DFT results

formula, space group, theory, magnetic moment [Bohr magnetons per atom]
CdAl2SiP4, I-42m, r2SCAN+rVV10, 0.00